DFT results

Compound	Symmetry	Case	experiment	Method	Remark	Result
La₂Cu₄GaGe₃	P4̄m2	-	-	DFT-r2SCAN	-	states at the Fermi level per eV per atom of its element (La 5d) 0.54; states at the Fermi level per eV per atom of its element (La 4f) 0.090; states at the Fermi level per eV per atom of its element (Cu 3d) 0.14; states at the Fermi level per eV per atom of its element (Ga 4s) 0.073; states at the Fermi level per eV per atom of its element (Ga 4p) 0.34; states at the Fermi level per eV per atom of its element (Ge 4s) 0.030
YAg3Te3	R-3	electrons	-	r2SCAN + SOC	The undoped crystal's own electrons and holes change the coefficient by 10 μV/K or more up to 10¹⁸ per cm³ at 900 K, and the second set's often at heavier doping and lower temperature too. Those values hang on the gap, and on giving electrons and holes the same relaxation time. r2SCAN usually makes a gap too narrow. HSE06 gives these bands a gap of 1.48 eV	Seebeck coefficient at 900 K (doping 1e+18 per cm³) -710 μV/K; Seebeck coefficient at 900 K (doping 1e+19 per cm³) -531 μV/K; Seebeck coefficient at 900 K (doping 1e+20 per cm³) -336 μV/K; Seebeck coefficient at 900 K (doping 1e+21 per cm³) -152 μV/K
Y₁₀Ge₃Te₃	P6̄2m	-	-	DFT-r2SCAN	-	log moment slope with log volume 2.07; hydrostatic bulk modulus 69.3 GPa
CaZnGa₃	I4mm	-	-	DFT-r2SCAN	-	permittivity at 633 nm (ε1) -4.0; permittivity at 633 nm (ε2) 33
Ge4S2SeTe	Cm	at 2 GPa	-	MACE-MPA-0 (machine-learned potential)	-	lowest optical phonon at the zone centre (negative if imaginary) 62.27 cm⁻¹
W₄Mo₃	I4/mmm	-	-	PBEsol+DMFT	-	calculated band gap 0.0 eV
Sc₂MgHf	R3m	-	-	DFT-r2SCAN	-	net moment 0.0 μB per atom
EuPdPtAl₂	P4/nmm	Mössbauer signal from 151Eu nuclei	-	DFT-r2SCAN	-	isomer shift against EuF3 (Eu) -7.5 mm/s; quadrupole coupling (Eu) 6.85 mm/s; field gradient Vzz (Eu) 5.45 ×10²¹ V/m²; field gradient's asymmetry (Eu) 0.06
LaCuInGa₂	Imm2	-	-	DFT-r2SCAN	-	volume 21 Å³ per atom
Mg₂SiSe₄	I4̄2m	at 600 kelvin	-	r2SCAN+rVV10	-	frequency below which heat is carried in 100 nm grains (50%) 44 cm-1; frequency below which heat is carried in 100 nm grains (90%) 131 cm-1
face-centered tetragonal indium metal	-	-	C33 45.1 GPa (tetragonal, single crystal), C44 6.55 GPa (single crystal, 293 K), C66 12.2 GPa (single crystal, 293 K)	optB86b-vdW	-	elastic constant C33 45.8 GPa; elastic constant C44 5.2 GPa; elastic constant C66 5.2 GPa
Bi3ScO6	R-3	F on O's site, site 18f at 0.02 0.17 0.88, in the growth that favours it most	-	r2SCAN with HSE06 band edges	further charges may be stable	formation energy with Fermi level at valence band top (charge +1) -1.69 eV; formation energy with Fermi level at valence band top (charge -1) 3.83 eV
HgCdSeTe	R3m	-	-	DFT (LDA)	without LO-TO splitting	top optical phonon 189 cm⁻¹
CdIn4Sb4S	Cm	Te substituting for Sb (site 4 of 4), 1 in 12	-	TPSS	-	calculated gap between filled and empty levels 0.000 eV
bcc Mo(110)/orthorhombic NiGe(101) junction	-	-	-	r2SCAN+rVV10	-	work of separation 4.16 J/m²; shortest distance across 2.40 Å; contact potential 0.07 eV
beta-niobium(V) oxynitride	-	-	-	DFT-r2SCAN	-	electron Frohlich coupling 1.03; electron polaron binding 91 meV; hole Frohlich coupling 1.21; hole polaron binding 106 meV; mean longitudinal polar phonon 87 meV